DFT results

Compound & Space group & System & Theory & Work function [eV] \\
\hline
Zr2TaC2 & C2/c & (010) surface, ending in Zr over ZrC2 & DFT (r2SCAN) & 2.60 \\
tetragonal La-Sc-Pt-Zn compound LaScPt$_{2}$Zn & I-4m2 & (100)-oriented surface, t$_{film}$ = 6.1 Å & hybrid DFT (HSE06) & 3.46 \\
TaW3Mo8 & Immm & (001) surface, 14.2 Å film & r2SCAN+SOC & 3.91 \\
tetragonal La$_{3}$Ni$_{4}$P$_{4}$O$_{2}$ & I4/mmm & (1114)-oriented surface, terminated by La (out of LaNi$_{2}$P) over 2 O (out of LaO$_{2}$), LaNi$_{2}$P, P, La (out of LaNi$_{2}$P) and LaO$_{2}$ & DFT (r2SCAN) & 3.15 \\
Na6GaGe2 & R-3m & (01-15) surface & r2SCAN+rVV10 & 2.67 \\
monoclinic tin telluride (Sn$_{5}$Te$_{6}$) & C2/m & (001)-oriented surface, terminated by 3 Te over 3 Sn & r2SCAN+rVV10 & 5.19 \\
trigonal Ti-V compound TiV$_{2}$ & P-3m1 & (10-11)-oriented surface & r2SCAN+rVV10 & 3.65 \\
V2RuN & P63/mmc & (10-12) surface & DFT (r2SCAN) & 4.13 \\
hexagonal Ca-Sn compound Ca$_{3}$Sn & P6$_{3}$/m & (0001)-oriented surface, t$_{film}$ = 11.0 Å & hybrid DFT (HSE06) & 3.12 \\
tetragonal Ca-Rh-Bi compound CaRhBi$_{2}$ & P4/nmm & (102)-oriented surface & DFT (r2SCAN) & 3.98 \\
tetragonal La-Y-Sn compound La$_{12}$YSn$_{3}$ & P4/mmm & (001)-oriented surface, terminated by LaSn over 2 La, LaSn, 2 La and LaSn & DFT (r2SCAN) & 2.66 \\
NbCo & Pnma & (001) surface, 7.5 Å film & DFT (LDA) & 3.90 \\
monoclinic vanadium molybdenum arsenide (VMoAs$_{4}$) & Cm & (010)-oriented surface, t$_{film}$ = 8.2 Å & DFT (LDA) & 4.80 \\
vasilite (Pd$_{16}$S$_{7}$) & - & (111)-oriented surface, terminated by Pd over 3 Pd, 3 S and 9 Pd & DFT (r2SCAN) & 5.09 \\
orthorhombic Ca-Zn compound Ca$_{3}$Zn & Cmcm & (010)-oriented surface & DFT (r2SCAN) & 2.86 \\
monoclinic Mg-Ni compound Mg$_{2}$Ni$_{7}$ & C2/m & (021)-oriented surface & DFT (r2SCAN) & 4.27 \\
Zr2TiN & Immm & (001) surface, ending in Zr over TiN & DFT (r2SCAN) & 3.21 \\
Pt3Cu4 & I4/mmm & (100) surface, 5.5 Å film & r2SCAN+SOC & 5.44 \\
cubic Sc-Pd-Ga compound ScPd$_{2}$Ga & Fm-3m & (211)-oriented surface & DFT (r2SCAN) & 3.81 \\
FeSi-type MnSi & - & (201)-oriented surface & DFT (r2SCAN) & 4.45 \\
hexagonal scandium nickel telluride (Sc$_{6}$NiTe$_{2}$) & P-62m & (11-20)-oriented surface, terminated by Sc over 2 Sc & DFT (r2SCAN) & 3.21 \\
rhombohedral iron cobalt silicide (Fe$_{3}$CoSi$_{4}$) & R3 & (01-12)-oriented surface, terminated by half a plane of Si over Si, FeSi and Fe & DFT (r2SCAN) & 4.84 \\
orthorhombic Sc$_{4}$AsTe$_{3}$ & Cmmm & (010)-oriented surface, terminated by Sc over 2 Te & DFT (r2SCAN) & 3.25 \\
orthorhombic tantalum tungsten boride (Ta$_{2}$W$_{2}$B) & Cmcm & (190)-oriented surface & DFT (r2SCAN) & 4.83 \\